Calculated properties

r2SCAN predicts that melt-quenched amorphous 39.7HfO₂·32.1SiO₂·14.1Al₂O₃·14.1Y₂O₃ (remark: a learned potential made the glass) has a static dielectric constant ε0 of 12.534. r2SCAN predicts that melt-quenched amorphous 60In₂O₃·40SiO₂ (remark: a learned potential made the glass) has a static dielectric constant ε0 of 12.257.